First-principles data

PET-OMAD-S (machine-learned potential) predicts that InAl$_{2}$As$_{2}$Sb [Cm, monoclinic] has a Θ$_{D}$ (elastic) of 277.7 K. PBEsol predicts that YRuZn2 [I4/mmm] has a Θ$_{D}$ (elastic) of 272.1 K. r²SCAN gives CaSb$_{2}$HfO$_{6}$ [R3, rhombohedral] (remark: doubtful) a Θ$_{D}$ (elastic) of 278.0 K. r²SCAN gives Cs$_{6}$O$_{2}$ClBr [Cmmm, orthorhombic] (on the lattice of Rb6O2ClBr) a Θ$_{D}$ (elastic) of 130.8 K. r²SCAN predicts that LuFeNO [P4/mmm, tetragonal] (remark: doubtful) has a Θ$_{D}$ (elastic) of 457.9 K. PBEsol gives Hf$_{5}$ZrGa$_{2}$N$_{2}$ [Amm2, orthorhombic] a Θ$_{D}$ (elastic) of 384.6 K. r²SCAN predicts that RbCdAsBr$_{3}$Cl$_{3}$ [P1, triclinic] has a Θ$_{D}$ (elastic) of 133.8 K. PBEsol gives Ti$_{3}$ZrBi$_{2}$P$_{2}$ [P$\bar{3}$m1, trigonal] (P3m1 order with 4% unlike pairs) a Θ$_{D}$ (elastic) of 351.7 K. PBEsol predicts that nickel monoaluminide [R$\bar{3}$m, rhombohedral] has a Θ$_{D}$ (elastic) of 493.7 K. r²SCAN predicts that KSeO2Br [P21/m] has a Θ$_{D}$ (elastic) of 126.0 K. r²SCAN predicts that InGaP$_{2}$ [P3m1, trigonal] (1 + 1 superlattice) has a Θ$_{D}$ (elastic) of 360.0 K. r²SCAN predicts that Pd$_{2}$GaPb$_{3}$ [Fmm2, orthorhombic] has a Θ$_{D}$ (elastic) of 158.4 K.